Calculated properties

Calculations on InGa3O6 (R3) with MACE-MPA-0+D3(BJ) (machine-learned potential) yield a cell volume V (hexagonal axes) of 316.1 Å³, a number of formula units Z of 3 and a volume per atom of 10.54 Å³.

With r2SCAN+D3(BJ), we obtain for TcCsRb₂O₄ (I4̄, no. 82) a cell volume V of 349.7 Å³, a number of formula units Z of 2 and a volume per atom of 21.86 Å³.

Calculations on WSSe (P3m1) with rev-vdW-DF2 yield a cell volume V (12 atoms) of 230.9 Å³.

Calculations on CoAg2AuIn2 (P-4m2) with r2SCAN yield a cell volume V (6 atoms) of 110.9 Å³.